At the DFT-r2SCAN level, MnCoGa (I4mm) shows an average formation energy E_f for a vacancy set of 1.20 eV. According to DFT-r2SCAN, NiTiSi (P-62m, no. 189) has an average formation energy E_f for a vacancy set of 1.89 eV. At the DFT-r2SCAN level, Heusler AlTiCo2 (Fm-3m, no. 225) shows an average formation energy E_f for a vacancy set of 1.99 eV. According to DFT-r2SCAN, Al2OsFeTa2 (Cmcm, no. 63) has an average formation energy E_f for a vacancy set of 2.69 eV.